DFT results

Within r²SCAN, Ir2 Si3 (No. 194) is found to have an average Bader volume of Ir of 22.6 Å3 and an average Bader volume of Si of 10.3 Å3. Within r²SCAN, Al1 Ir1 Pd1 Sc1 (No. 216) is found to have an average Bader volume of Sc of 9.3 Å3, an average Bader volume of Ir of 25.8 Å3, an average Bader volume of Pd of 19.6 Å3 and an average Bader volume of Al of 7.0 Å3. Mn1 Ru3 Sc4 (No. 139) was studied in r²SCAN, where its average Bader volume of Sc equals 10.5 Å3, its average Bader volume of Mn equals 19.2 Å3 and its average Bader volume of Ru equals 24.6 Å3. Within r²SCAN, Ir1 La1 Pd1 Sb2 (No. 129) is found to have an average Bader volume of La of 22.7 Å3, an average Bader volume of Ir of 24.1 Å3, an average Bader volume of Pd of 21.1 Å3 and an average Bader volume of Sb of 22.1 Å3. Within r²SCAN, MnCoPt6 (C2/m) is found to have an average Bader volume of Mn of 9.6 Å3, an average Bader volume of Co of 10.0 Å3 and an average Bader volume of Pt of 16.5 Å3. Within r²SCAN+rVV10, Cs2AsTe3 (P21/c) is found to have an average Bader volume of Cs of 40.6 Å3, an average Bader volume of As of 27.9 Å3 and an average Bader volume of Te of 47.8 Å3. La1 Sn1 (No. 65) was studied in r²SCAN, where its average Bader volume of La equals 25.3 Å3 and its average Bader volume of Sn equals 34.7 Å3. Ag1 Ti1 V1 (No. 139) was studied in r²SCAN, where its average Bader volume of Ti equals 12.7 Å3, its average Bader volume of V equals 14.7 Å3 and its average Bader volume of Ag equals 22.8 Å3. La2 Pt1 Rh1 (No. 38) was studied in r²SCAN, where its average Bader volume of La equals 21.9 Å3, its average Bader volume of Rh equals 25.8 Å3 and its average Bader volume of Pt equals 28.1 Å3. Ba3 Li2 O6 Pa1 (No. 164) was studied in r²SCAN, where its average Bader volume of Li equals 3.8 Å3, its average Bader volume of Ba equals 32.4 Å3, its average Bader volume of Pa equals 14.8 Å3 and its average Bader volume of O equals 17.8 Å3. Ac2 Al4 Au3 Ge1 (No. 115) was studied in r²SCAN, where its average Bader volume of Ac equals 25.1 Å3, its average Bader volume of Au equals 33.4 Å3, its average Bader volume of Al equals 10.1 Å3 and its average Bader volume of Ge equals 26.1 Å3. Within r²SCAN, Ca1 Ga1 Mg4 (No. 51) is found to have an average Bader volume of Ca of 17.6 Å3, an average Bader volume of Mg of 17.8 Å3 and an average Bader volume of Ga of 54.8 Å3.